Calculated properties

PBE run on YScAs (P4/nmm) finished: net magnetic moment = 0.00 μB per formula unit